Formula, Symmetry, Functional, Remark, Result
SnPTe3, "P21/m, monoclinic", DFT (r2SCAN), -, cell volume V 311.4 Å³; number of atoms in the cell 10
zinc-blende ZnO, -, rSCAN, -, volume of the unit cell (8 atoms) 94.67 Å³
AgYTe2, "P3m1, trigonal", hybrid DFT (HSE06), -, volume of the conventional unit cell 128.1 Å³; number of atoms in the cell 4
TiMoRh3Co3, "P-4m2, tetragonal", DFT (PBEsol), -, unit cell volume (Z = 1) 99.87 Å³
germanium monosulfide (GeS), "P63mc, hexagonal", DFT (r2SCAN), -, unit-cell volume (Z = 2) 116.7 Å³
NbPd6Sn, "P4/mmm, tetragonal", DFT (r2SCAN), -, unit-cell volume 125.3 Å³; number of formula units Z 1
K3MgCd2F9, "P-3m1, trigonal", PET-MAD-S 1.6 (machine-learned potential), -, cell volume 228.0 Å³; number of formula units Z 1
CsCuCl2, R-3m, DFT (r2SCAN), doubtful: two programs disagree under PBEsol, unit cell volume (hexagonal axes) 558.0 Å³; number of atoms in the cell 12
ThNi4P2, "P42/mnm, tetragonal", DFT (r2SCAN), -, unit cell volume 190.1 Å³; number of formula units Z 2; volume per atom 13.58 Å³
BeB2O4, "I-42d, tetragonal", hybrid DFT (HSE06), -, unit cell volume (28 atoms) 182.3 Å³
half-Heusler ScNiBi, -, r²SCAN+rVV10, -, unit cell volume 236.5 Å³; number of formula units Z 4
La4PI5, C2/c, r²SCAN+rVV10, -, volume of the unit cell (40 atoms) 1497 Å³
PZT 50/50 (Pb2ZrTiO6), "R3m, rhombohedral", DFT (r2SCAN), -, "volume of the unit cell (hexagonal axes, 30 atoms) 405.7 Å³; volume per atom 13.52 Å³"
TiPdSi, "Pnma, orthorhombic", DFT (PBEsol), -, cell volume V (Z = 4) 173.4 Å³
SrBaZr2O6, "I-42m, tetragonal", WC, -, volume of the conventional unit cell 284.8 Å³; number of formula units Z 2; volume per atom 14.24 Å³
Sc4AgCu2Zn, "R-3m, rhombohedral", DFT (PBEsol), -, cell volume (hexagonal axes) 423.2 Å³; number of atoms in the cell 24; volume per atom 17.63 Å³